DFT results

Fm-3m NaF(100) on Pbca HfO2(010)
functional: r2SCAN+rVV10 with HSE06 band edges
valence offset (film less substrate): -2.53 eV
conduction offset (film less substrate): 0.297 eV

BaIn(BF₄)F₂ in P1, no. 1
functional: DFT-r2SCAN
remark: signs depend on the cell's orientation
second-harmonic coefficient (d31): 0.14 pm/V
second-harmonic coefficient (d22): 0.13 pm/V
second-harmonic coefficient (d12): 0.13 pm/V
second-harmonic coefficient (d14): -0.01 pm/V

V2Te2O9 in P21/c, Cl on O's site, site 4e at 0.19 0.64 0.95, in the growth that favours it most
functional: r2SCAN with HSE06 band edges
formation energy with Fermi level at valence band top (charge +1): -0.77 eV
formation energy with Fermi level at valence band top (charge 0): 1.38 eV

Sr₆S₅Se in C2/m, no. 12, under biaxial strain of +2.25% in the (001) plane
functional: DFT (LDA)
computed band gap: 2.21 eV

Ga₂ZrBr₆ in P2₁/c, no. 14
functional: r2SCAN+rVV10 shifted to the HSE06 gap
refractive index at long wavelengths: 2.26
electronic permittivity: 5.11
refractive index at 589 nm: 2.44
birefringence at long wavelengths: 0.062
birefringence at 589 nm: 0.119
Abbe number: 7.6

AgSO3F in P21, Ag vacancy, site 2a at 0.21 0 0.19
functional: r2SCAN with HSE06 band edges
remark: further charges may be stable; Its formation energy is below zero at every Fermi level, so either the crystal takes up this defect in bulk, or a competing phase that would limit it isn't listed
unpaired electrons (charge 0): 1
unpaired electrons (charge -1): 0.00

Ba₆PtS₅ in C2/m, no. 12, (010)-oriented surface, t_film = 6.7 Å
functional: DFT-PBEsol
surface ionization energy: 3.57 eV

InGa₂As₃ in Cc, no. 9, Mg incorporated on the In sublattice, in the growth regime where the defect forms most readily
functional: r2SCAN+rVV10 with HSE06 band edges
formation energy with Fermi level in mid gap: 0.37 eV

Ba₂SrNpO₆ in P2₁/c, no. 14
functional: DFT-HSE06
computed band gap: 4.37 eV

NiFeHTeO₆ in P2₁, no. 4
functional: r2SCAN+U
volume: 10.0 Å³/atom

MgZnTe₂ in P4̄m2, no. 115, Al incorporated on the Mg sublattice
functional: r2SCAN+rVV10 with HSE06 band edges
remark: further charges may be stable
transition level above valence band (+1/-1): 2.47 eV
transition level below conduction band (+1/-1): 0.08 eV

Ti₃HfC₄ in Cmmm, no. 65
functional: MACE-MPA-0 (machine-learned potential)
formation energy: -0.88 eV/atom

CsCdFe₂Cl₈ in P1̄, no. 2
functional: r2SCAN+U+rVV10 shifted to the HSE06 gap
refractive index at 589 nm (at 4° from c): 1.88
refractive index at 589 nm (nearly perpendicular to the bc plane): 1.88
refractive index at 589 nm (perpendicular to the ac plane): 1.91

baddeleyite-type niobium(V) oxynitride, interstitial Nb
functional: DFT-HSE06
remark: further charges may be stable
transition level above valence band (+2/+1): 1.89 eV
transition level below conduction band (+2/+1): 0.87 eV

Y₅Rh₂Te in I4/mcm, no. 140
functional: DFT-r2SCAN
mean Bader charge (Y): 1.39 e
mean Bader charge (Rh): -2.51 e
mean Bader charge (Te): -1.80 e

Ca₂AsP₇ in P1, no. 1
functional: SOGGA11-X
computed smallest direct gap: 3.210 eV